BEEF-vdW gives Ba3CaZn4Sn4 [C2/m] (remark: doubtful: it includes the strain energy of another functional's geometry) a ΔH_mix relative to CaZnSn (P63mc) and BaZnSn (P63mc) of 18.46 meV atom⁻¹.
DFT-PBEsol predicts that Ba2AgIn4Al3 [P-4m2] (remark: doubtful) has a mean density of states in a window of roughly ±0.2 eV centred on E_F of 0.351 states/eV per atom.
DFT-r2SCAN gives the Cd(3d) photoemission peak of Cd1 Hg1 Te2 [P-4m2, no. 115] (reference: cadmium, in space group 194) a binding energy E_B (E_VBM = 0) of 404.72 eV, a XPS chemical shift of -0.48 eV, an initial-state BE shift of -1.15 eV and a final-state contribution to the CLS of 0.68 eV.
r2SCAN+U predicts that La7 Mo7 O30 [R-3, no. 148] has a dω/dP of the highest-frequency phonon of 2.6 cm-1/GPa, a mode gamma of the highest-energy phonon of 0.34, a min. Grüneisen γ (modes ≥ 50 cm-1) of 0.12 and an elastic bulk modulus of 113 GPa.
r2SCAN+rVV10 gives NH4Be2(BO3)F2 (ABBF) [R3, no. 146] a phonon free energy at 50 K of 175 meV atom⁻¹, a phonon free energy at 100 K of 175 meV atom⁻¹, a phonon free energy at 200 K of 169 meV atom⁻¹, a phonon free energy at 298 K of 160 meV atom⁻¹, a phonon free energy at 600 K of 106 meV atom⁻¹ and a phonon free energy at 1000 K of -8 meV atom⁻¹.
DFT-PBEsol gives an As atom occupying a Se lattice site (next to 1 Cd and 3 Hg) in Cd2 Hg1 S1 Se2 [P3m1, no. 156] (1 in every 8 substituted) (remark: doubtful: the moment doesn't fit the electron count, so bands are partly filled on this k-mesh) a cell spin magnetic moment of 0.556 Bohr magnetons and a maximum local spin moment of 0.118 Bohr magnetons.
DFT-HSE06 gives Ir2 Mo1 Ta1 [I-4m2, no. 119] a lowest ω_opt(Γ) (< 0 if imaginary) of 107.1 cm-1.
r2SCAN+rVV10 predicts that At1 Cl3 [Cmc21, no. 36] has an atomic volume of 30.6 A^3/atom.
DFT-HSE06 gives Cu3 Li1 O6 Si2 [C2/m, no. 12] a magnetic moment of 0.00 μB per atom.
DFT-r2SCAN gives Ca5 In6 Y1 [Immm, no. 71] a V_zz(Y) of 1.10 ×10²¹ V/m² and an Y quadrupolar asymmetry parameter η_Q of 0.76.
r2SCAN+rVV10 gives Ba4 S2 Se1 Te1 [P2/m, no. 10] a nearest-neighbour Ba–S distance of 3.20 Å, a nearest-neighbour Ba–Se distance of 3.34 Å and a nearest-neighbour Ba–Te distance of 3.40 Å.
PET-OMAD-S (machine-learned potential) gives SrMgZn [P4/nmm] a lowest ω_opt(Γ) (< 0 if imaginary) of 82.91 cm-1.
r2SCAN with spin–orbit coupling predicts that p-type conduction in PbFCl-type NdSF has a peak thermoelectric power factor per relaxation time at 300 K for a thermopower magnitude of 100 μV/K or more of 8.4 ×10¹⁰ W/(m K² s).
r2SCAN+rVV10 predicts that Cl4 Ge1 Sn1 [C2/m, no. 12] has an electron effective mass of 0.64 m0.
HSEsol gives a Cl atom occupying an O lattice site in a sheet of NiO2 (nickel dioxide) (1 in every 24 substituted) (remark: doubtful) an EA of 6.84 eV.
DFT-r2SCAN gives In1 O1 Sc2 [Cmcm, no. 63] a formation energy of -1.89 eV/atom.